First-principles data

Q: What does r2SCAN give for monoclinic TbTaO₄ in No. 15?
A: The cell volume V is 296.6 Å³, the number of atoms in the cell is 24 and the volume per atom is 12.36 Å³.